First-principles data

Co2GeSi in #31 | DFT (LDA) (remark: doubtful) | volume of the unit cell (8 atoms) 94.10 Å³ | volume per atom 11.76 Å³
LiBa4Ga5Se12 in P-421c | HSE06+D3 | cell volume V (Z = 2) 1164 Å³
Mn3FeBeB3 in Pm | DFT-r2SCAN | cell volume (8 atoms) 68.56 Å³
La6As2SbBi3 in C2/m | DFT-HSE06 | unit cell volume 810.2 Å³ | number of formula units Z 2
GeSi7 in #215 | DFT-PBE | unit-cell volume 166.4 Å³ | number of formula units Z 1 | volume per atom 20.80 Å³
YMnIr in Imma | DFT-r2SCAN | cell volume V 215.4 Å³ | number of formula units Z 4
C3H9IGe in #11 | rVV10 | unit cell volume (Z = 2) 356.7 Å³
HfTaN2 in #57 | DFT-r2SCAN | volume of the conventional unit cell (Z = 4) 177.1 Å³ | volume per atom 11.07 Å³